We ran r2SCAN+D3(BJ) on ordered K0.5Na0.25Li0.25CuSe [C2/m] and found that its cell volume (24 atoms) is 488.5 Å³.
When Na2SnF6 [P42/mnm] is calculated with r2SCAN0, the conventional cell volume (Z = 2) is 251.8 Å³.
We ran PBE+U on Sr3DyMn2O8 [Amm2] and found that its unit cell volume is 371.3 Å³ and its number of atoms in the cell is 28.
We ran DFT (PBEsol) on Ta2NbSi3C6 [P3m1] and found that its unit cell volume (12 atoms) is 145.7 Å³ and its volume per atom is 12.14 Å³.
We ran r2SCAN meta-GGA on Sc2Se [P4/nmm] and found that its unit cell volume (6 atoms) is 117.6 Å³.
We ran PET-OMat-S (machine-learned potential) on CdZn2S2Se [I-4m2] and found that its volume of the unit cell is 278.8 Å³ and its number of atoms in the cell is 12.
We ran DFT (PBEsol) on SrPdCdCu [F-43m] and found that its unit cell volume (16 atoms) is 323.0 Å³.
When HgBe2SSe2 [P3m1] is calculated with r2SCAN meta-GGA, the volume of the conventional unit cell is 118.5 Å³, the number of formula units Z is 1 and the volume per atom is 19.74 Å³.
We ran DFT (PBE) on CsSrCl3 [P1] and found that its unit cell volume (5 atoms) is 187.6 Å³ and its volume per atom is 37.52 Å³.
When ordered Sb2Se0.5Te2.5 [C2/m] is calculated with r2SCAN+D3(BJ), the cell volume (20 atoms) is 636.3 Å³.
We ran DFT-LDA on TiC [Cmmm] and found that its unit cell volume (4 atoms) is 39.97 Å³ and its volume per atom is 9.992 Å³.
We ran r2SCAN meta-GGA on CuSn(BO3)2 [P-1] and found that its volume of the unit cell is 96.70 Å³ and its number of formula units Z is 1.
When Zn4SnS5 [I4/mmm] is calculated with PET-OMAD-S (machine-learned potential), the unit-cell volume is 347.5 Å³ and the number of formula units Z is 2.
We ran DFT (PBEsol) on Nb5In [P4/mmm] and found that its unit cell volume is 108.5 Å³ and its number of atoms in the cell is 6.
We ran MACE-MPA-0 (machine-learned potential) on Nb2CrRh [P4/mmm] and found that its unit cell volume (Z = 1) is 62.10 Å³.
We ran MACE-MPA-0+D3(BJ) (machine-learned potential) on ordered Cd0.5Zn0.5Se [P-4m2] and found that its conventional cell volume (4 atoms) is 102.7 Å³.